formula, space group, case, functional, magnetization M [μB per atom]
V6CrGa, #200, -, DFT-r2SCAN, 0.02
La2MgIrO6, #14, -, DFT-PBEsol, 0.10
CrCu3Te2Se2, #35, -, WC, 0.13
Ti2Mn2CoIrSi2, P-4m2, -, DFT-r2SCAN, 0.00
CeAuGe, #186, (11-20) in-plane biaxial strain of -2.4%, DFT (LDA), 0.32
Mn6FeZnN2, #123, -, DFT-r2SCAN, 0.00
KGdSiSe4, #4, -, r²SCAN+rVV10, 0.00
Mn3Fe5, #65, -, DFT-r2SCAN, 1.98